Formula & Space group & Theory & Remark & Result \\
\hline
WFe3 & Pm-3m & DFT-PBEsol & another spin order may be lower & magnetic moment 1.74 μB/formula unit \\
monoclinic WMnSrO₆ & P2/c & r2SCAN+U & - & total spin moment per formula unit 0.00 μB \\
rhombohedral SnCa₃O & R-3m & hybrid DFT (HSE06) & - & magnetic moment 0.00 μB per formula unit \\
Sr7EuAg8(AsO4)8 & Cm & DFT (r2SCAN) & the magnetic order is undecided & magnetic moment per formula unit 6.71 μB \\